| compound | space group | functional | result |
|---|---|---|---|
| CsGdCdTe3 | Cmcm, No. 63 | r²SCAN+rVV10 | magnitude of the Gd spin magnetic moment with spin-orbit coupling 6.99 Bohr magnetons |
| Sr2FeSnO6 | Fm-3m | r²SCAN+U | magnitude of the Fe spin magnetic moment with spin-orbit coupling 3.57 Bohr magnetons; net spin moment with SOC 4.00 μB per formula unit |
| KAg2ReBr8 | P-1 | r²SCAN+rVV10 | magnitude of the Re spin magnetic moment with spin-orbit coupling 1.82 Bohr magnetons |
| Eu3Zn2Sb3O14 | R-3m, No. 166 | r2SCAN | magnitude of the Eu spin magnetic moment with spin-orbit coupling 5.97 Bohr magnetons; net spin moment with SOC 17.93 μB per formula unit |
| RaLa2CoS5 | I4/mcm, No. 140 | r2SCAN | magnitude of the Co spin magnetic moment with spin-orbit coupling 2.28 Bohr magnetons |
| YMnW2O8 | P-1, No. 2 | r²SCAN+U | magnitude of the Mn spin magnetic moment with spin-orbit coupling 4.14 Bohr magnetons |
| Sc2HfZr4Ti | P4/mmm, No. 123 | r2SCAN | magnitude of the Ti spin magnetic moment with spin-orbit coupling 1.12 Bohr magnetons |
| URhSb | F-43m, No. 216 | r2SCAN | magnitude of the U spin magnetic moment with spin-orbit coupling 1.77 Bohr magnetons |
| LaPuH2Cl4 | P-6m2, No. 187 | r²SCAN+rVV10 | magnitude of the Pu spin magnetic moment with spin-orbit coupling 4.16 Bohr magnetons |
| Na4ScPa3Te8 | R-3m, No. 166 | r²SCAN+rVV10 | magnitude of the Sc spin magnetic moment with spin-orbit coupling 0.19 Bohr magnetons; magnitude of the Pa spin magnetic moment with spin-orbit coupling 1.32 Bohr magnetons |
| CoPd4Au | Pmmm, No. 47 | r2SCAN | magnitude of the Co spin magnetic moment with spin-orbit coupling 2.34 Bohr magnetons; net spin moment with SOC 3.01 μB per formula unit |
| Cs3CePu2Te6 | C2/m | r²SCAN+rVV10 | magnitude of the Ce spin magnetic moment with spin-orbit coupling 1.05 Bohr magnetons; magnitude of the Pu spin magnetic moment with spin-orbit coupling 4.78 Bohr magnetons; net spin moment with SOC 10.71 μB per formula unit |
| U2O2IBr | P4mm, No. 99 | r²SCAN+rVV10 | magnitude of the U spin magnetic moment with spin-orbit coupling 2.17 Bohr magnetons |
| Mn2Pd8Sn | C2/m | r2SCAN | magnitude of the Mn spin magnetic moment with spin-orbit coupling 4.15 Bohr magnetons |
| Cr3SnS8 | R-3m | r2SCAN | magnitude of the Cr spin magnetic moment with spin-orbit coupling 2.50 Bohr magnetons; magnitude of the S spin magnetic moment with spin-orbit coupling 0.20 Bohr magnetons; net spin moment with SOC 6.44 μB per formula unit |
| PuCl2F2 | Cmmm | r²SCAN+rVV10 | magnitude of the Pu spin magnetic moment with spin-orbit coupling 3.25 Bohr magnetons; net spin moment with SOC 3.85 μB per formula unit |